When 3C-Ag(110) on a cubic Li<sub>2</sub>S(110) substrate, lattice match 3 is calculated with r2SCAN+rVV10 (remark: this method failed a lab check: work of separation), the interfacial work of separation is 0.956 J/m2. We ran PET-OMat-S (machine-learned potential) on ZnHg4SeTe4 [Imm2] and found that its formation energy is -0.2 eV per atom. We ran r2SCAN+U on CuMnSe<sub>2</sub>O<sub>8</sub> [C2/m] and found that its E_above_hull is 142 meV/atom and its theoretical density is 4.35 g/cm^3. When B substituting for Si at the interface between CaF<sub>2</sub> and the Si(111) substrate (areal density 1.95 × 10¹⁴ cm⁻²) is calculated with r²SCAN (remark: an idealized interface; this method failed its lab check), the energy difference ΔE for Si-site substitution in bulk-like Si, measured from the main interface site is -0.04 eV, the energy at the substitutional site in the sixth Si atomic layer relative to the main interface site is -0.04 eV, the relative energy (Si site in the 3rd Si atomic layer vs. main interface site) is 0.00 eV, the dopant energy on the Si lattice site in the second Si atomic layer from the interface, relative to the primary interface site is 0.31 eV and the energy difference ΔE for Si-site substitution in the first Si atomic layer, measured from the main interface site is 0.44 eV. We ran HSE on LuKTe<sub>2</sub> [R-3m] and found that its theoretical band-gap energy is 2.0 eV. We ran r2SCAN+U on NiZnMg<sub>14</sub>O<sub>16</sub> [P4/mmm] and found that its splitting between the top valence band and the next same-spin band is 0.09 eV. We ran HSE on a neutral C vacancy (site 4 of 4) in HfTi5C3 [C2/m] (36-atom cell) and found that its electronic density of states near the Fermi level (within about 0.4 eV) is 0.466 states/eV per atom. We ran r²SCAN on Sc<sub>2</sub>SbSe [Pmmn] and found that its volume per atom is 23 A^3/atom. When Pt<sub>2</sub>Pd<sub>7</sub>Ca<sub>2</sub>Sr [R-3m] is calculated with r²SCAN, the reflectivity for light of wavelength 450 nm is 54 %, the reflectivity for light of wavelength 550 nm is 59 %, the reflectivity for light of wavelength 633 nm is 61 % and the reflectivity for light of wavelength 650 nm is 61 %. When InAg [P4mm] (relaxed from P4mm) is calculated with r²SCAN, the volume per atom is 21 A^3/atom. When Si in dilute solid solution in Ta [Im-3m] is calculated with r²SCAN (remark: it replaces Ta), the dissolution energy from the elemental solute is -0.60 eV, the solution energy E<sub>sol</sub> at solute saturation is 1.33 eV, the volume change ΔV is -5.2 Å³ per solute atom and the E<sub>bind</sub> of the solute with its most strongly bound neighboring vacancy is 0.65 eV. We ran r²SCAN on Li2MoSiN4 [I-4] and found that its ab-plane hole mass is 3.0 m₀ and its hole effective mass along the c axis is 1.3 m₀. We ran HSE on W<sub>3</sub>Nb<sub>2</sub>V [P4/mmm] and found that its lowest optical-branch frequency at the BZ center (negative for an imaginary mode) is 57.24 cm-1. We ran GGA-PBEsol on Pd3Se2 [R32] and found that its formation energy is -0.3 eV per atom. We ran r2SCAN+rVV10 on NaSbI4 [P2/c] and found that its theoretical density is 4.57 g/cm^3, its energy relative to competing phases is 47 meV/atom and its cohesive energy is 2.31 eV per atom. When luzonite-type In<sub>0.25</sub>Ga<sub>0.75</sub>P is calculated with r²SCAN (remark: signs depend on the cell's orientation), the piezoelectric matrix element d<sub>14</sub> (strain-charge form) is -1.7 pC/N.